[LDA] Al2 As3 Ga2 Sb1 (space group R3m) (remark: doubtful: it includes the strain energy of another functional's geometry): energy of mixing from GaAlSb2 and GaAlAs2 in the R3m structure = 26.44 meV/atom